Calculated properties

GaBP2 [Aem2] | rev-vdW-DF2 | cell volume V (Z = 4) 312.0 Å³ | volume per atom 19.50 Å³
magnesium scandium hafnium nitride MgScHf2N [P4/mmm] | r2SCAN meta-GGA | cell volume V (Z = 1) 88.83 Å³
MgCdAl4S8 [F-43m] | PET-OMAD-S (machine-learned potential) | cell volume V 1062 Å³ | number of formula units Z 4
Ni2SiO4 spinel | PBE+U | cell volume V (Z = 8) 544.3 Å³
lead tin niobium oxide Pb2SnNbO6 [R3m] | r2SCAN meta-GGA | cell volume V (hexagonal axes) 423.2 Å³ | number of atoms in the cell 30 | volume per atom 14.11 Å³
Cu(NH3)2(C2N3)2 [P21/c] | rev-vdW-DF2 | cell volume V 425.2 Å³ | number of atoms in the cell 38 | volume per atom 11.19 Å³
ordered CdSe0.75S0.25 [P-43m] | PET-OMat-S (machine-learned potential) | cell volume V 231.4 Å³ | number of atoms in the cell 8
Bi2OS2 [P4/nmm] | rev-vdW-DF2 | cell volume V 220.2 Å³ | number of atoms in the cell 10
yttrium cobalt ruthenium silicide Y2Co3RuSi4 [P-4m2] | r2SCAN meta-GGA (remark: doubtful) | cell volume V (10 atoms) 151.0 Å³
PbZnSbF [P4/nmm] | vdW-DF-C09 | cell volume V 169.1 Å³ | number of atoms in the cell 8 | volume per atom 21.14 Å³
SiS2F12 [P-3] | r²SCAN+rVV10 | cell volume V (Z = 1) 202.3 Å³
HfTi2PtAu2Al3 [Amm2] | PET-OMAD-S (machine-learned potential) | cell volume V 301.8 Å³ | number of atoms in the cell 18
titanium aluminum antimonide Ti5Al2Sb [I4/mcm] | r2SCAN meta-GGA | cell volume V (32 atoms) 556.8 Å³
gallium aluminum antimonide GaAl3Sb4 [R3m] | DFT (PBEsol) | cell volume V (hexagonal axes) 699.7 Å³ | number of formula units Z 3 | volume per atom 29.15 Å³
ScIn3AlN5 [R3m] | HSE06 hybrid DFT | cell volume V (hexagonal axes) 426.9 Å³ | number of formula units Z 3
indium copper gallium oxide InCuGa2O4 [P-6m2] | DFT (PBE) | cell volume V (8 atoms) 98.74 Å³
magnesium gallium oxide MgGa2O4 [Cmce] | r2SCAN meta-GGA | cell volume V (Z = 4) 304.5 Å³
Ca-Pd-Al compound Ca2Pd2Al [C2/c] | r2SCAN meta-GGA | cell volume V (20 atoms) 433.2 Å³ | volume per atom 21.66 Å³
yttrium rhodium boride YRh3B2 [P6/mmm] | r²SCAN+rVV10 | cell volume V 77.88 Å³ | number of formula units Z 1
NiAs-type CoSb | PET-OMat-S (machine-learned potential) | cell volume V 67.79 Å³ | number of formula units Z 2
face-centered cubic Pd | DFT (PBE) | cell volume V (4 atoms) 61.29 Å³
ordered In0.5Ga0.5Se [P21/m] | r²SCAN+SOC | cell volume V 249.9 Å³ | number of atoms in the cell 8
barium magnesium telluride BaMg3Te [P-6m2] | DFT (PBEsol) | cell volume V (5 atoms) 160.4 Å³
Li4Ba3Cu2Ge2SiS12 [C2] | r2SCAN meta-GGA | cell volume V (Z = 2) 1072 Å³
Hf-Mo-Pt compound Hf2MoPt [P4/mmm] | HSE06 hybrid DFT | cell volume V (Z = 1) 72.30 Å³
Bi4AsO4I [C2/m] | DFT (PBEsol) | cell volume V 390.7 Å³ | number of formula units Z 2
nickel tin antimonide Ni3Sn2Sb2 [Cm] | MACE-MPA-0 (machine-learned potential) | cell volume V 260.1 Å³ | number of atoms in the cell 14
zirconium tin selenide ZrSnSe4 [Imma] | PET-MAD-S 1.6 (machine-learned potential) | cell volume V 648.7 Å³ | number of formula units Z 4
CuCdAlS3 [Cm] | HSE06 hybrid DFT | cell volume V (12 atoms) 248.9 Å³
Ta4Rh3Au [I4/mmm] | HSE06 hybrid DFT | cell volume V 253.2 Å³ | number of atoms in the cell 16
Ba2SrZr3O9 [P-3m1] | MACE-MPA-0 (machine-learned potential) | cell volume V 228.1 Å³ | number of atoms in the cell 15
K4Be4AsP3 [Imm2] | SOGGA11 | cell volume V 551.8 Å³ | number of formula units Z 2